Calculated properties

Calculations on monoclinic Zn3Se2S (Cc, no. 9) with r2SCAN meta-GGA yield a C44 of 27.8 GPa, a C55 of 27.7 GPa, a C66 of 35.9 GPa, a C15 of 11.6 GPa, a C25 of -11.5 GPa and a C35 of -0.1 GPa. With r2SCAN meta-GGA, we obtain for monoclinic Ba3GaSn3 (C2/m, no. 12) a C44 of 24.9 GPa, a C55 of 16.9 GPa, a C66 of 13.0 GPa, a C15 of -1.3 GPa, a C25 of 2.2 GPa and a C35 of -1.5 GPa. Calculations on C2H8N8O6Sr (C2/c) with r2SCAN+rVV10 yield a C46 of -2.2 GPa. With r2SCAN meta-GGA, we obtain for HfZr2NiRh2Al3 (Amm2) a C11 of 189 GPa, a C12 of 144 GPa, a C13 of 141 GPa, a C22 of 236 GPa, a C23 of 97.9 GPa and a C33 of 237 GPa. Calculations on triclinic C20H14ClN (P-1, no. 2) with r2SCAN+rVV10 yield a C24 of -0.6 GPa, a C25 of 1.0 GPa, a C26 of 2.1 GPa, a C34 of 4.0 GPa, a C35 of 4.0 GPa and a C36 of -0.1 GPa. With r2SCAN+rVV10, we obtain for orthorhombic BaCaZnTe3 (Cmcm, no. 63) a C11 of 69.7 GPa, a C12 of 26.1 GPa, a C13 of 13.5 GPa, a C22 of 50.2 GPa, a C23 of 17.2 GPa and a C33 of 52.5 GPa. Calculations on Y3ZnSi3 (Imm2) with r2SCAN meta-GGA yield a C44 of 58.8 GPa, a C55 of 63.4 GPa and a C66 of 85.0 GPa. With r2SCAN meta-GGA, we obtain for orthorhombic Fe3Ni4 (Immm, no. 71) a C44 of 131 GPa, a C55 of 42.5 GPa and a C66 of 107 GPa. With r2SCAN+rVV10, we obtain for orthorhombic K2AgBi (Cmcm, no. 63) a C44 of 18.0 GPa, a C55 of 7.7 GPa and a C66 of 4.1 GPa. With r2SCAN meta-GGA, we obtain for triclinic Na3B7O12 (P-1, no. 2) a C45 of -3.6 GPa, a C46 of -0.5 GPa and a C56 of -7.6 GPa. Calculations on triclinic NiIn2Se4 (P1, no. 1) with r2SCAN+rVV10 yield a C45 of 1.1 GPa, a C46 of -2.3 GPa and a C56 of 4.8 GPa. Calculations on monoclinic C10H11BrO3 (Cc, no. 9) with r2SCAN+rVV10 yield a C46 of 0.2 GPa. Calculations on CdInBr3 (Pnma) with r2SCAN+rVV10 yield a C11 of 25.0 GPa, a C12 of 17.9 GPa, a C13 of 15.2 GPa, a C22 of 40.3 GPa, a C23 of 16.4 GPa and a C33 of 34.7 GPa. With r2SCAN meta-GGA, we obtain for tetragonal Y5PtZn4 (P4/mmm, no. 123) a C11 of 117 GPa, a C12 of 55.1 GPa, a C13 of 52.5 GPa, a C33 of 105 GPa, a C44 of 46.0 GPa and a C66 of 47.7 GPa. With r2SCAN+U, we obtain for rhombohedral Zn2FeCr3O8 (R-3m, no. 166) a C11 of 307 GPa, a C12 of 142 GPa, a C13 of 134 GPa, a C33 of 320 GPa, a C44 of 69.8 GPa and a C14 of 16.0 GPa. Calculations on trigonal potassium dithionate (K2S2O6) (P321, no. 150) with r2SCAN meta-GGA yield a C11 of 26.0 GPa, a C12 of 10.4 GPa, a C13 of 8.7 GPa, a C33 of 27.9 GPa, a C44 of 13.2 GPa and a C14 of -0.6 GPa.